Simulation summary

DFT-r2SCAN gives a (101) slab of InNi2Sc6 (Immm) (NSP calculation) an E_surf of 1.4 J m-2.